| crystal | symmetry | theory | result |
|---|---|---|---|
| V3InO6 | R3 | SOGGA | unit cell volume (hexagonal axes, Z = 3) 313.4 Å³ |
| Ga7La8O24Sb | P-1 | HSE06 | unit cell volume (Z = 1) 494.4 Å³ |
| Mg4Na4PSb3 | Cm | MACE-MPA-0 (machine-learned potential) | unit cell volume 744.6 Å³; number of formula units Z 2 |
| MoNbS4 | C2/m | PBE+D3(BJ) | unit cell volume (24 atoms) 429.5 Å³; volume per atom 17.89 Å³ |
| NaPo2Sc | R-3m | r2SCAN+rVV10 | unit-cell volume (hexagonal axes) 368.6 Å³; number of atoms in the cell 12 |
| B4MgNi3O10 | P1 | r2SCAN+U | conventional cell volume (18 atoms) 169.0 Å³; volume per atom 9.390 Å³ |
| C10H10CuN4O6 | P2_1/c | r2SCAN+rVV10 | unit cell volume 560.5 Å³; number of formula units Z 2 |
| O4Sb2Zn | P4_2/mbc | HSE06 | conventional cell volume 442.1 Å³; number of formula units Z 4 |